{"compound": "TiCuKTeSe2", "space_group": "Cmcm", "method": "r2SCAN+rVV10", "volume of the unit cell [Å³]": 591.1, "number of atoms in the cell": 24, "volume per atom [Å³]": 24.63}